{"compound": "Ho(OH)3 (10-11)", "space_group": "P63/m, no. 176", "system": "terminated by a half layer of H, with O, a half layer of H and O beneath", "method": "DFT (r2SCAN)", "surface formation energy [J/m²]": 0.51}
{"compound": "Ca2Co5Si4", "space_group": "Fmmm", "method": "DFT (r2SCAN)", "remark": "metallic, and in good metals electrons carry most of the heat", "B/G ratio": 1.62, "longitudinal wave velocity [km/s]": 6.60, "transverse acoustic velocity [km/s]": 3.84, "average elastic wave velocity vm [km/s]": 4.26, "Debye temperature θD [K]": 518, "minimal lattice thermal conductivity (k_min) [W m⁻¹ K⁻¹]": 1.3}
{"compound": "Sc4Ni3Cu2", "space_group": "C2/m, no. 12", "method": "DFT (r2SCAN)", "⟨V_Bader⟩(Sc) [Å^3]": 11.3, "⟨V_Bader⟩(Ni) [Å^3]": 19.5, "⟨V_Bader⟩(Cu) [Å^3]": 18.8}
{"compound": "Al8SbAs7", "space_group": "F-43m, no. 216", "system": "chromium dopant on an aluminum site, site 16e at 0.13 0.13 0.13", "method": "r2SCAN with HSE06 band edges", "emission bandwidth at 300 K for hole capture by a center of charge -1 [eV]": 0.21}
{"compound": "TiCo4Cu", "space_group": "F-43m, no. 216", "system": "zinc dopant on a copper site, 1 in 4", "method": "MACE-MPA-0 (machine-learned potential)", "substitution energy [eV]": -0.56}
{"compound": "scheelite-type ZrSiO4", "system": "silicon-on-zirconium antisite defect", "method": "r2SCAN with HSE06 band edges", "remark": "further charges may be stable", "ε(-/2-) − Ev [eV]": 4.95, "Ec − ε(-/2-) [eV]": 1.03}
{"compound": "LaTlI", "system": "Sc substituting for La in a sheet, 1 in 8", "method": "HISS", "remark": "doubtful", "valence band maximum below the vacuum level [eV]": 4.23}
{"compound": "GaO", "space_group": "Immm", "system": "at 300 K", "method": "DFT (r2SCAN)", "κL along a [W m⁻¹ K⁻¹]": 14, "lattice thermal conductivity κl in the b direction [W m⁻¹ K⁻¹]": 15, "lattice thermal conductivity along the c axis [W m⁻¹ K⁻¹]": 15}
{"compound": "Ca2Au4In3", "space_group": "Cmce", "method": "DFT (r2SCAN)", "Im ε_inter at ħω = 3 eV": 5.5, "Im ε_inter at ħω = 5 eV": 5.3}
{"compound": "HfRh5Zn2", "space_group": "I4/mmm, no. 139", "method": "DFT (r2SCAN)", "Vzz(Hf) [×10²¹ V/m²]": -0.69, "electric field gradient asymmetry η at the hafnium nucleus": 0.00, "magnitude of e²qQ/h at the Hf site [MHz]": 56.4, "highest-frequency Hf NQR line [MHz]": 12.1, "Vzz(Zn) [×10²¹ V/m²]": -0.67, "electric field gradient asymmetry η at the zinc nucleus": 0.00}
{"compound": "CuPt-ordered GaAlAs2", "system": "arsenic self-interstitial, in the growth that favours it most", "method": "r2SCAN with HSE06 band edges", "remark": "further charges may be stable", "energy of formation for net charge +3 with the electron chemical potential at the VBM [eV]": 3.09, "energy of formation for net charge +2 with the electron chemical potential at the VBM [eV]": 3.25, "energy of formation for net charge +1 with the electron chemical potential at the VBM [eV]": 3.26, "energy of formation for net charge 0 with the electron chemical potential at the VBM [eV]": 3.69, "energy of formation for net charge -1 with the electron chemical potential at the VBM [eV]": 4.52}
{"compound": "CrAmO3", "space_group": "Pnma", "method": "r2SCAN+U", "hole effective mass along the b axis [m₀]": 1.6, "hole effective mass along the a axis [m₀]": 7.2, "c-axis hole effective mass [m₀]": 8.2}
{"compound": "Na2TeO3", "space_group": "P21/c, no. 14", "system": "electrons", "method": "r2SCAN with spin–orbit coupling", "S at carrier concentration 1e+18 cm⁻³ and T = 600 K [uV/K]": -673, "S at carrier concentration 1e+19 cm⁻³ and T = 600 K [uV/K]": -475, "S at carrier concentration 1e+20 cm⁻³ and T = 600 K [uV/K]": -280, "S at carrier concentration 1e+21 cm⁻³ and T = 600 K [uV/K]": -106}
{"compound": "MgRh6As4 (11-20)", "space_group": "P-6m2, no. 187", "system": "RhAs-terminated, with Rh beneath", "method": "DFT (r2SCAN)", "surface formation energy [J/m²]": 1.49}
{"compound": "Sr4HfZr3O12", "space_group": "P-1", "method": "DFT (r2SCAN)", "Hf–O nearest-neighbor distance [Å]": 2.09, "Zr–O nearest-neighbor distance [Å]": 2.09, "Sr–O nearest-neighbor distance [Å]": 2.52}
{"compound": "Mg4CdTe5", "space_group": "P3m1, no. 156", "method": "r2SCAN+rVV10", "mn* parallel to the (001) plane [m₀]": 0.17, "electron effective mass along c [m₀]": 3.4}
{"compound": "Sc2Ir5SiB2 (311)", "space_group": "P4/mbm, no. 127", "system": "terminated by a half layer of Ir, with B beneath", "method": "DFT (r2SCAN)", "work function Φ [eV]": 4.51}
{"compound": "Li3BN2", "space_group": "P21/c", "system": "C on N's site, site 4e at 0.07 0.56 0.78", "method": "r2SCAN with HSE06 band edges", "emission linewidth at 300 K for electron capture by the 0 charge state [eV]": 0.63}
{"compound": "Ag3Zn2", "space_group": "C2/c, no. 15", "method": "DFT (r2SCAN)", "⟨V_Bader⟩(Ag) [Å^3]": 17.5, "⟨V_Bader⟩(Zn) [Å^3]": 13.6}
{"compound": "NaRhS2", "space_group": "R3m", "method": "DFT (PBEsol)", "computed direct band gap [eV]": 0.866}
{"compound": "Ti8C4N3", "space_group": "C2/m", "method": "DFT (r2SCAN)", "46 component of the elastic stiffness tensor in Voigt notation [GPa]": 0.4}
{"compound": "Sr3Au2As4", "space_group": "C2/m, no. 12", "method": "r2SCAN+rVV10", "remark": "metallic, and in good metals electrons carry most of the heat", "B/G ratio": 2.27, "longitudinal wave velocity [km/s]": 3.57, "transverse acoustic velocity [km/s]": 1.88, "average elastic wave velocity vm [km/s]": 2.10, "Debye temperature θD [K]": 214, "minimal lattice thermal conductivity (k_min) [W m⁻¹ K⁻¹]": 0.48}
{"compound": "CdZn2SSe2", "space_group": "Cm", "system": "+1% uniaxial strain along [100]", "method": "DFT (PBEsol)", "lowest q = 0 optical phonon frequency ν_opt (minus sign if imaginary) [cm-1]": 51.86}
{"compound": "RuNb8O9", "space_group": "Pmmm, no. 47", "method": "DFT (r2SCAN)", "density [g/cm3]": 7.39, "cohesive energy (E_coh) [eV/atom]": 6.69, "D(EF) [per eV per atom]": 0.40}